Computed values

GW (G₀W₀@r²SCAN) predicts that MgCdSeTe (space group R3m) (+2% biaxial strain in the (10-10) plane) has a calculated band gap of 1.94 eV.
r2SCAN gives the Na(Bi) defect in rhombohedral Ba2BiO6Ta (1 of 4 replaced) (remark: doubtful) an energy of substitution of 0.32 eV.
r²SCAN+U gives CsF6MgTi (space group #74) a 5p orbital population per Cs atom (occupied states) of 6.0, a mean energy of the filled cesium 5p states measured from the valence band edge of -8.53 eV, a 3d orbital population per Ti atom (occupied states) of 1.9, a mean energy of the filled titanium 3d states measured from the valence band edge of -3.63 eV, a 2p orbital population per F atom (occupied states) of 5.7 and a mean energy of the filled fluorine 2p states measured from the valence band edge of -5.53 eV.
r²SCAN+rVV10 gives cubic Co2MnSi(111) deposited on rhombohedral As(0001) a shortest distance across the interface of 2.43 Å.
HSE06+D3 predicts that Fe2Ta (space group #194) has a total magnetic moment per atom of 1.62 μB/atom.
r²SCAN with HSE06 band edges gives AlGaN2(10-10) covered by MoNi4 (remark: this method failed its lab check) a Φ_Bn of 2.03 eV and a Φ_Bp of 2.15 eV.
r²SCAN+rVV10 predicts that NaH2SI (space group Pmma) has an E above hull of 26 meV per atom, a cohesive energy of 2.74 eV/atom, a density ρ of 2.61 g/cm3 and a DFT+SOC formation energy of -0.663 eV/atom.
r2SCAN predicts that Ag2S3SiTeZn (space group #8) has a shear modulus of 19 GPa and a Young's modulus of 53 GPa.
HSE06 predicts that FrMnF4·2H2O (space group #15) has a highest Mn on-site moment magnitude within atom-centered spheres of 3.29 μ_B.
r²SCAN+rVV10 predicts that OTeZr (space group #129) has an energy per unit area required to peel a layer from the bulk of 21.8 meV Å⁻².
r2SCAN predicts that magnesium metaphosphate (space group #15) has an electron DOS effective mass of 0.52 m_e, an effective density of states at the conduction band edge at room temperature of 9.3e+18 per cm³, an energy of the next conduction band above the lowest one of 1.79 eV, a m_h of 4.5 m_e, a hole DOS effective mass of 7.0 m_e and an effective density of states at the valence band edge at room temperature of 4.6e+20 per cm³.
r2SCAN gives InPd7 (space group #139) an average Bader charge of Pd of -0.13 e and an average Bader charge of In of 0.89 e.